DFT results

Q: What does r2SCAN meta-GGA give for Mo5W3 (space group Cmm2)?
A: The cell volume V is 252.9 Å³ and the number of formula units Z is 2.

Task: estimate the DFT (PBEsol) result for strontium titanium oxide (space group Amm2).
Answer: cell volume V 118.7 Å³, number of formula units Z 2 and volume per atom 11.87 Å³

Q: What does r2SCAN meta-GGA give for O8Sc7 (space group Fm-3m)?
A: The cell volume V is 687.0 Å³ and the number of formula units Z is 4.

Q: What does r2SCAN meta-GGA give for GeNbRu (space group Pnma)?
A: The cell volume V (Z = 4) is 185.6 Å³.

Task: estimate the DFT (PBEsol) result for AsPdSr (space group P-6m2).
Answer: cell volume V 69.33 Å³ and number of atoms in the cell 3

Task: estimate the r2SCAN+rVV10 result for BiRh2Sb (space group P21/m).
Answer: cell volume V 158.6 Å³ and number of atoms in the cell 8

Q: What does r2SCAN+rVV10 give for ZnSnSb2 (space group P-4m2)?
A: The cell volume V is 124.2 Å³ and the number of formula units Z is 1.

Task: estimate the MACE-MPA-0 (machine-learned potential) result for S5Se3Sn3Zr (space group R3m).
Answer: cell volume V (hexagonal axes) 916.9 Å³, number of formula units Z 3 and volume per atom 25.47 Å³

Q: What does r2SCANh give for ordered PbZr0.4Ti0.6O3 (space group Pmm2)?
A: The cell volume V is 340.5 Å³ and the number of atoms in the cell is 25.

Q: What does r2SCANh give for lithium orthophosphate (space group I-42m)?
A: The cell volume V is 151.1 Å³ and the number of formula units Z is 2.

Task: estimate the r2SCAN meta-GGA result for Cd7Sc (space group Cmcm).
Answer: cell volume V (32 atoms) 685.8 Å³ and volume per atom 21.43 Å³

Task: estimate the HSE06 hybrid DFT result for Al2As2InN (space group Imm2).
Answer: cell volume V 235.6 Å³, number of formula units Z 2 and volume per atom 19.63 Å³

Task: estimate the r2SCAN meta-GGA result for Co5FeGa6 (space group Immm).
Answer: cell volume V (Z = 2) 276.1 Å³

Q: What does r2SCAN+D4 give for delafossite AgInO2 (space group R-3m)?
A: The cell volume V (hexagonal axes) is 176.1 Å³ and the number of atoms in the cell is 12.

Task: estimate the r2SCAN meta-GGA result for KNi4As3 (space group P4/mmm).
Answer: cell volume V 139.4 Å³ and number of formula units Z 1

Q: What does r2SCAN+U give for Ag3F6I2U (space group C2/m)?
A: The cell volume V (24 atoms) is 534.5 Å³ and the volume per atom is 22.27 Å³.

Q: What does HSE06+D3 give for BaS4W (space group I41/a)?
A: The cell volume V (24 atoms) is 650.4 Å³.

Q: What does DFT (PBEsol) give for La2RuIr3 (space group P63/mmc)?
A: The cell volume V (12 atoms) is 221.8 Å³ and the volume per atom is 18.48 Å³.

Task: estimate the r2SCAN meta-GGA result for CuFeTi2 (space group P4/mmm).
Answer: cell volume V 55.56 Å³ and number of formula units Z 1

Task: estimate the SevenNet-0 (machine-learned potential) result for zirconium(IV) silicate (space group Pmn21).
Answer: cell volume V 137.3 Å³ and number of formula units Z 2

Q: What does r2SCAN+rVV10 give for BF6P (space group P21/m)?
A: The cell volume V is 230.9 Å³ and the number of atoms in the cell is 16.

Q: What does PBE+D3(BJ) give for BiO3Ti (space group R-3)?
A: The cell volume V (hexagonal axes) is 406.3 Å³ and the number of atoms in the cell is 30.

Task: estimate the EAM (force field) result for AuPd (space group R-3m).
Answer: cell volume V (hexagonal axes, Z = 3) 95.06 Å³

Task: estimate the DFT (PBE) result for F4MgNi (space group Cmmm).
Answer: cell volume V (12 atoms) 137.7 Å³

Task: estimate the rev-vdW-DF2 result for ordered Sn0.5Ge0.5O (space group P4/nmm).
Answer: cell volume V (8 atoms) 128.3 Å³

Task: estimate the r2SCAN meta-GGA result for As2CoTa (space group P63/mmc).
Answer: cell volume V (Z = 2) 123.6 Å³

Task: estimate the DFT (PBE) result for Hf3NSc (space group Cmcm).
Answer: cell volume V (Z = 4) 372.6 Å³ and volume per atom 18.63 Å³

Task: estimate the r2SCAN meta-GGA result for Au2HgS3SeSi (space group Cm).
Answer: cell volume V (Z = 2) 382.7 Å³ and volume per atom 23.92 Å³

Task: estimate the DFT (PBEsol) result for TaAs2 (space group P6422).
Answer: cell volume V 147.4 Å³ and number of atoms in the cell 9

Task: estimate the PET-MAD-S 1.6 (machine-learned potential) result for Au2Ag6Bi (space group Immm).
Answer: cell volume V (18 atoms) 340.9 Å³

Q: What does r2SCAN meta-GGA give for Ta8SeS (space group P21/m)?
A: The cell volume V (20 atoms) is 362.8 Å³.

Q: What does HSE12s give for BaCuS2 (space group P4/mmm)?
A: The cell volume V (4 atoms) is 96.96 Å³ and the volume per atom is 24.24 Å³.